First-principles data

Zn$_{17}$Gd$_2$ (R-3m, No. 166) was studied in r2SCAN, where its fractional change in magnetic moment per fractional change in volume equals 0.05 and its bulk modulus of elasticity equals 93.8 GPa.
Within r2SCAN, BiF8NaPd2 (I422) is found to have an electron effective mass for density of states calculations of 2.8 m_0, a conduction band effective density of states N$_c$ at 300 K of 1.2e+20 cm^-3, an energy of the next conduction band above the lowest one of 0.00 eV, a valence-band hole effective mass of 10 m_0, a hole density-of-states effective mass of 14 m_0 and an effective density of states at the valence band edge at 300 K of 1.3e+21 cm^-3.
Within r2SCAN+rVV10, HgCd3S4 (P-43m) is found to have a calculated E$_g$ (direct) of 1.03 eV and a calculated band gap with SOC of 1.03 eV.
Sr$_6$N$_2$Te$_3$ (I4/mmm, No. 139) was studied in r2SCAN + spin-orbit coupling (remark: The undoped crystal's own electrons and holes change the coefficient by 10 μV/K or more up to 10¹⁸ per cm³ at 900 K, and the second set's often at heavier doping and lower temperature too. Those values hang on the gap, and on giving electrons and holes the same relaxation time. r2SCAN usually makes a gap too narrow. HSE06 gives these bands a gap of 1.59 eV), where its intrinsic electrical conductivity in the a direction divided by the relaxation time at 600 K equals 0.00039 ×10¹⁸ per Ω m s, its intrinsic electrical conductivity in the a direction divided by the relaxation time at 900 K equals 0.023 ×10¹⁸ per Ω m s, its c-axis electrical conductivity per relaxation time σ/τ of the undoped material at 600 K equals 7.2e-05 ×10¹⁸ per Ω m s and its c-axis electrical conductivity per relaxation time σ/τ of the undoped material at 900 K equals 0.0031 ×10¹⁸ per Ω m s.